Computed values

| compound | space group | method | result |
|---|---|---|---|
| CsCl-type MgAg | - | optB88-vdW | unit cell volume 36.45 Å³; number of formula units Z 1 |
| InAlAsP | R3m | PBEsol | volume of the conventional unit cell (hexagonal axes) 288.5 Å³; number of formula units Z 3 |